Ba2Sb (I4/mmm), temperature: melting, phases: both
functional: ab initio molecular dynamics (r²SCAN, at a learned potential's melting point)
V_solid at the calculated melting point Tm (ab initio MD): 46.57 A^3/atom